YCoGe (Pnma) by r2SCAN → nearest neighbours (Co–Ge) 2.45 Å, nearest neighbours (Y–Co) 2.86 Å
ScZrBi (P4/nmm) by MACE-MPA-0 (machine-learned potential) (remark: without LO-TO splitting) → highest zone-center phonon 200 cm⁻¹
Cs2Ca2US6 (C2/m) by HSE06 → theoretical least direct gap 2.52 eV, theoretical band gap with spin-orbit coupling 2.32 eV, theoretical least direct gap with spin-orbit coupling 2.34 eV
CaAuIn2 (Cmcm) by r2SCAN → mean Bader charge (Ca) 1.40 e, mean Bader charge (Au) -1.38 e, mean Bader charge (In) -0.01 e